{"formula": "HfZrO4", "sg": "Cmmm", "case": "+0.5% biaxial strain in the (100) plane", "xc": "r²SCAN", "lowest zone-centre optic mode frequency (negative when imaginary) [cm⁻¹]": 112.0, "average lattice thermal conductivity at 300 K [W/mK]": 18.53, "isotopically pure lattice thermal conductivity κ_pure at 300 K, averaged over x, y and z [W/mK]": 18.70}
{"formula": "Cu2 In2 Sb1 Sn1", "sg": "R3m, no. 160", "xc": "HSE", "lowest zone-centre optic mode frequency (negative when imaginary) [cm⁻¹]": 59.73}
{"formula": "Cl6 Sr1 Ti1", "sg": "R-3m, no. 166", "xc": "r²SCAN", "lowest zone-centre optic mode frequency (negative when imaginary) [cm⁻¹]": -27.23, "average ε∞": 2.858, "orientationally averaged refractive index in the long-wavelength limit": 1.690, "birefringence (ne − no)": 0.140}
{"formula": "S5 Sr6 Te1", "sg": "C2/m, no. 12", "case": "in the Ba6S5Te lattice", "xc": "PET-OMAD-S (machine-learned potential)", "lowest zone-centre optic mode frequency (negative when imaginary) [cm⁻¹]": 49.20}